According to r2SCAN, Ni3Si [Pm-3m] has a work of adhesion at the interface with Mg(0001) calculated with the r2SCAN functional of 2.37 J m-2, a r²SCAN-calculated excess energy per unit area of the interface with Mg(0001) of 0.40 J m-2 and an adhesion-to-cohesion ratio for contact with magnesium (0001) at the r²SCAN level of 1.94.
At the r2SCAN level, Y3NiRh2Al3 [P-62m] (partner: Mg(0001)) shows a work of adhesion at the interface with Mg(0001) calculated with the r2SCAN functional of 1.71 J m-2.